DFT results

We ran r2SCAN+D3(BJ) on orthorhombic CaLi2I4 [Cmmm] and found that its unit cell volume is 452.4 Å³, its number of atoms in the cell is 14 and its volume per atom is 32.31 Å³.